Calculated properties

According to LDA+SOC, Heusler NbCo2Al (Fm-3m) has a magnetic moment per formula unit of 1.72 μB.

At the r²SCAN+rVV10 level, BaZnAsF (P4/nmm) shows a magnetic moment of 0.00 μB/formula unit.

According to r²SCAN+rVV10, MgSn2Sb2 (Cmc21) has a magnetic moment of 0.00 μB per formula unit.

According to r²SCAN+rVV10, Cu3Mn2O4F2 (P-1) has a magnetic moment of 0.00 μB per formula unit.

According to DFT (PBEsol), Ni3Fe (R-3m) has a magnetic moment of 4.33 μB per formula unit.

According to DFT (r2SCAN), MnFeNi4Rh2 (P4mm) has a magnetic moment of 10.5 μB per formula unit.

At the DFT (r2SCAN) level, Sc4Ge2O (I4/mmm) shows a net moment of 1.63 μB/formula unit.

According to DFT (r2SCAN), VCrIr6 (P4/mmm) (remark: another spin order may be lower) has a M_tot of 1.74 μB per formula unit.